formula & space group & method & result \\
\hline
intermetallic Cr4RhIr3 & Pmma & r²SCAN & net moment 0.00 μB/formula unit \\
titanium vanadium aluminum boride (TiVAl4B12) & P6/mmm & r²SCAN & total spin moment per formula unit 0.00 μB \\